First-principles data

Crystal  Theory  Valence band discontinuity ΔEv (positive if higher in ZnGa2Te4) [eV]  Conduction band discontinuity ΔEc (positive if higher in ZnGa2Te4) [eV]
NbRuSb(100) with a zinc gallium telluride (100) overlayer  r²SCAN+rVV10 with HSE06 band edges  0.45  0.99